Computed values

ZnPt2Fe [P4/mmm] was studied in hybrid DFT (HSE06), where its magnetic moment per atom equals 0.96 μB/atom.